Calculated properties

| formula | symmetry | functional | result |
|---|---|---|---|
| Mg2GeS4 | Pnma | DFT-r2SCAN | electron Fröhlich parameter αe 1.30; electron polaron binding energy 60 meV; effective mass of the electron polaron 0.74 m0; hole polaron coupling constant (Froehlich alpha) 1.79; hole-polaron binding energy Eb 83 meV; polaron-renormalised hole mass 1.6 m0 |
| wurtz-kesterite Li2ZnSnS4 | - | DFT-r2SCAN | electron Fröhlich parameter αe 0.951; electron polaron binding energy 42 meV; effective mass of the electron polaron 0.52 m0; hole polaron coupling constant (Froehlich alpha) 1.57; hole-polaron binding energy Eb 70 meV; mean LO phonon frequency ωLO 44 meV |
| La2SiO4(CO3) | P-1 | DFT-r2SCAN | electron Fröhlich parameter αe 12.0; hole polaron coupling constant (Froehlich alpha) 5.94; mean LO phonon frequency ωLO 56 meV |
| K2Ni3S4 | Fddd | DFT-r2SCAN | electron Fröhlich parameter αe 1.79; electron polaron binding energy 30 meV; effective mass of the electron polaron 1.7 m0 |
| Mg2Te3O8 | C2/c | DFT-r2SCAN | electron Fröhlich parameter αe 4.59; electron polaron binding energy 287 meV; effective mass of the electron polaron 8.2 m0; hole polaron coupling constant (Froehlich alpha) 4.15; hole-polaron binding energy Eb 254 meV; mean LO phonon frequency ωLO 58 meV |
| Sc3InS6 | R3 | DFT-r2SCAN | electron Fröhlich parameter αe 1.53; electron polaron binding energy 68 meV; effective mass of the electron polaron 1.2 m0; hole polaron coupling constant (Froehlich alpha) 1.27; hole-polaron binding energy Eb 57 meV; polaron-renormalised hole mass 0.87 m0 |
| strontium disulfate (SrS2O7) | P-1 | DFT-r2SCAN | electron Fröhlich parameter αe 4.87; electron polaron binding energy 190 meV; effective mass of the electron polaron 2.3 m0; mean LO phonon frequency ωLO 36 meV |
| caesium trifluoromethoxide (CsCOF3) | P2_1/c | DFT-r2SCAN | electron Fröhlich parameter αe 6.15; mean LO phonon frequency ωLO 26 meV |
| Rb2Pd3S4 | Fmmm | DFT-r2SCAN | electron Fröhlich parameter αe 2.34; electron polaron binding energy 31 meV; effective mass of the electron polaron 1.6 m0; hole polaron coupling constant (Froehlich alpha) 2.88; hole-polaron binding energy Eb 38 meV; polaron-renormalised hole mass 3.2 m0 |
| Sr3PN | Pm-3m | r²SCAN+rVV10 and r²SCAN | electron Fröhlich parameter αe 1.46; electron polaron binding energy 52 meV; effective mass of the electron polaron 0.46 m0; hole polaron coupling constant (Froehlich alpha) 1.63; hole-polaron binding energy Eb 58 meV; polaron-renormalised hole mass 0.66 m0 |
| silver vanadium phosphorus oxide (Ag2VO2(PO4)) | C2/m | DFT-r2SCAN | electron Fröhlich parameter αe 9.89; hole polaron coupling constant (Froehlich alpha) 7.52; mean LO phonon frequency ωLO 36 meV |
| RhAsTe | P2_13 | DFT-r2SCAN | electron Fröhlich parameter αe 0.263; electron polaron binding energy 7.6 meV; effective mass of the electron polaron 1.8 m0; hole polaron coupling constant (Froehlich alpha) 0.100; hole-polaron binding energy Eb 2.9 meV; polaron-renormalised hole mass 0.30 m0 |